Calculated properties

DFT-r2SCAN run on orthorhombic In5Rh2Ba (space group Immm) finished: In 5p PDOS per atom integrated over occupied states = 2.1, EF-referenced center of mass of the occupied In 5p partial DOS = -2.91 eV
r²SCAN+rVV10 run on MnRh3Sb4 (space group Pmc21) finished: maximum local magnetic moment = 4.07 μB, saturation magnetisation μ_0M_s = 0.00 T, absolute value of the spin polarization at EF = 0.00 %, ferromagnetic stabilization energy relative to the lowest competing magnetic order = -29 meV per magnetic atom
r²SCAN+rVV10 run on Fm-3m Cu(100) on I4/mcm SrS2(112) (remark: this method failed a lab check: work of separation) finished: work of separation W_sep = 1.37 J m⁻²
DFT-r2SCAN run on Ti4C2SbSe (space group P-6m2) finished: Ti 3d projected DOS at the Fermi level (states/eV per Ti atom) = 0.72, C 2p projected DOS at the Fermi level (states/eV per C atom) = 0.052, Sb 5s projected DOS at the Fermi level (states/eV per Sb atom) = 0.020, Sb 5p projected DOS at the Fermi level (states/eV per Sb atom) = 0.46, Se 4p projected DOS at the Fermi level (states/eV per Se atom) = 0.045
DFT-r2SCAN run on monoclinic AuNiLa (space group C2/m) finished: width of the hyperbolic frequency range = 0.00 eV, average interband contribution to Im(ε) in the 800–2500 nm range = 34
r²SCAN+rVV10 run on hexagonal CuAlO2 (10-10) on a cubic InP (100) substrate finished: shortest nearest-neighbor distance across the interface = 1.67 angstrom
DFT-r2SCAN run on cubic U3NaK4O12 (space group Im-3m) finished: mean Bader effective charge QB of K = 0.87 e, mean Bader effective charge QB of Na = 0.89 e, mean Bader effective charge QB of U = 2.98 e, mean Bader effective charge QB of O = -1.11 e
Boltzmann equation in r²SCAN run on Al2SeO6 (space group Pnnm), temperature: 300 finished: r2SCAN direction-averaged lattice thermal conductivity κL at 300 K = 27.1 W m-1 K-1, κ_lat along the lowest-conductivity axis (T = 300 K, BTE, r²SCAN) = 22.65 W m-1 K-1, ratio of κL in the most conductive direction to that in the least conductive at 300 K (Boltzmann transport, r²SCAN) = 1.34, average relative linewidth ⟨Γ/ω⟩ at 300 K from the r2SCAN phonon Boltzmann equation = 0.75 %, ratio of coherence conductivity κc to total lattice thermal conductivity κL at 300 K (BTE with the r2SCAN functional) = 1.47 %